First-principles data

AM05 gives Mn2RhCoGe2 (space group No. 187) (remark: another spin order may be lower) a magnetic moment of 6.27 μB per formula unit. r2SCAN+rVV10 predicts that Ba5H8Cl2 (space group No. 160) has a magnetic moment of 0.00 μB per formula unit. r²SCAN gives NaTbSi2O6 (space group No. 2) (remark: 4f moments left out) a magnetic moment of 0.00 μB per formula unit. r²SCAN gives NaAg2CuF6 (space group No. 225) a magnetic moment of 0.00 μB per formula unit. HSE06 gives La2GeH2 (space group No. 164) a magnetic moment of 0.00 μB per formula unit. r²SCAN predicts that La2NBr (space group No. 194) has a magnetic moment of 0.00 μB per formula unit. r²SCAN gives Ti6TaRe2 (space group No. 12) a magnetic moment of 0.00 μB per formula unit. r2SCAN+rVV10 predicts that Ni7Ag (space group No. 225) (remark: another spin order may be lower) has a magnetic moment of 4.90 μB per formula unit. r²SCAN gives L12 TiPd3 a magnetic moment of 0.00 μB per formula unit. r2SCAN+rVV10 predicts that MgBe2SeS2 (space group No. 44) has a magnetic moment of 0.00 μB per formula unit. r²SCAN gives YPb2Mn3O8 (space group No. 123) (remark: another spin order may be lower) a magnetic moment of 12.00 μB per formula unit. r²SCAN gives IrCu3 (space group R-3m) a magnetic moment of 0.00 μB per formula unit. LDA predicts that CaMnSi (space group P4/nmm) (remark: other calculations of this phase find no net moment) has a magnetic moment of 1.61 μB per formula unit. r²SCAN predicts that Rb2Zr2O5 (space group No. 12) has a magnetic moment of 0.00 μB per formula unit. r²SCAN gives Cs4ZnGa2SnTe8 (space group P2) a magnetic moment of 0.00 μB per formula unit. mBEEF predicts that nickel metavanadate (NiV2O6) (space group No. 38) (remark: other calculations of this phase find no net moment) has a magnetic moment of 2.00 μB per formula unit. r²SCAN predicts that NiCr2Se4 (space group C2/m) has a magnetic moment of 0.00 μB per formula unit. r²SCAN predicts that InMo4S8 (space group No. 216) has a magnetic moment of 1.00 μB per formula unit. r2SCAN+rVV10 gives La2B4O9 (space group No. 2) a magnetic moment of 0.00 μB per formula unit. HSE06 predicts that B2CN2 (space group Pmn21) has a magnetic moment of 0.00 μB per formula unit. r2SCAN+rVV10 gives CoTaTe4 (space group No. 31) a magnetic moment of 0.00 μB per formula unit. optB86b-vdW predicts that 2H-tantalum disulfide has a magnetic moment of 0.00 μB per formula unit. r²SCAN predicts that SrTa3O4 (space group No. 40) has a magnetic moment of 0.00 μB per formula unit. r2SCAN+U predicts that KCuVF7 (space group No. 15) has a magnetic moment of 0.00 μB per formula unit.